PBEsol run on MnRu₃Pt₂Pd₂ (space group Pmmm) (remark: not the ground state) finished: unit-cell volume (Z = 1) = 110.2 Å³
SevenNet-l3i5 (machine-learned potential) run on AgCdN (space group P-6m2) finished: cell volume V = 56.23 Å³, number of atoms in the cell = 3, volume per atom = 18.74 Å³